Simulation summary

| compound | space group | system | theory | Poisson's ratio (Hill average) | longitudinal speed of sound in a polycrystal [km/s] | transverse speed of sound in a polycrystal [km/s] | elastic Debye temperature [K] | observed |
|---|---|---|---|---|---|---|---|---|
| B6La | Pm-3m, no. 221 | lattice fixed to that of CaB6 | DFT (PBEsol) | 0.206 | 8.650 | 5.266 | 802.9 | unstrained B6La (Pm-3m): Poisson's ratio = 0.2, Debye temperature = 491 K (single crystal, overall value for both sublattices, single-crystal X-ray diffraction) |
| N2NaV | Fd-3m, no. 227 | - | SG4 | 0.422 | 7.320 | 2.683 | 352.4 | - |
| Cr4GaMo | F-43m, no. 216 | - | DFT (PBEsol) | 0.316 | 6.746 | 3.497 | 503.0 | - |